Calculated properties

## MoY₃B₇ (Cmcm)
r2SCAN results
E_above_hull: 0.0 meV per atom
cohesive energy per atom: 6.22 eV per atom
N(EF): 0.17 per eV per atom
unrenormalized Sommerfeld coefficient γ0: 4.4 mJ/(mol K²)
density ρ: 5.52 g cm⁻³

## Zn₂Ni₄Y₃ (Amm2)
r2SCAN results
E_above_hull: 54 meV per atom
cohesive energy per atom: 4.14 eV per atom
N(EF): 0.70 per eV per atom
unrenormalized Sommerfeld coefficient γ0: 14.94 mJ/(mol K²)
density ρ: 6.82 g cm⁻³

## Zr₆PtN₄ (Cmcm)
r2SCAN results
E_above_hull: 24 meV per atom
cohesive energy per atom: 7.02 eV per atom
N(EF): 0.38 per eV per atom
unrenormalized Sommerfeld coefficient γ0: 9.8 mJ/(mol K²)
density ρ: 8.37 g cm⁻³
formation energy with SOC: -1.658 eV per atom

## Hf₃MnN₄ (I4/mmm)
r2SCAN results
E_above_hull: 19 meV per atom
cohesive energy per atom: 6.81 eV per atom
N(EF): 0.21 per eV per atom
unrenormalized Sommerfeld coefficient γ0: 3.92 mJ/(mol K²)
density ρ: 11.77 g cm⁻³
formation energy with SOC: -1.617 eV per atom